Calculated properties

With r2SCAN, we obtain for monoclinic intermetallic La<sub>3</sub>NiRh [C2/m] a R at λ = 450 nm of 48 %, a R at λ = 550 nm of 54 %, a R at λ = 633 nm of 56 % and a R at λ = 650 nm of 56 %.
Calculations on BaRh2Al5 [Immm] with r2SCAN yield a R at λ = 450 nm of 42 %, a R at λ = 550 nm of 53 %, a R at λ = 633 nm of 60 % and a R at λ = 650 nm of 62 %.
Calculations on tetragonal intermetallic SrIn<sub>6</sub>Sn<sub>2</sub> [P4/mmm] with r2SCAN yield a R at λ = 450 nm of 77 %, a R at λ = 550 nm of 76 %, a R at λ = 633 nm of 77 % and a R at λ = 650 nm of 78 %.